{"compound": "Sr6SSe3Te2", "space_group": "#12", "method": "r²SCAN", "volume of the unit cell (24 atoms) [Å³]": 781.9}
{"compound": "Nb3VS8", "space_group": "Imm2", "method": "rVV10", "unit cell volume [Å³]": 463.2, "number of formula units Z": 2}
{"compound": "In2BiO2", "space_group": "#69", "method": "r²SCAN", "unit cell volume [Å³]": 382.5, "number of atoms in the cell": 20, "volume per atom [Å³]": 19.12}
{"compound": "LuTaO4", "space_group": "P4/nbm", "method": "r2SCANh", "cell volume (Z = 2) [Å³]": 129.5}